Ag8 Cu1 In2 (C2/m) / r²SCAN / ε$_{2}$^inter(3 eV) 6.3 / ε$_{2}$^inter(5 eV) 3.2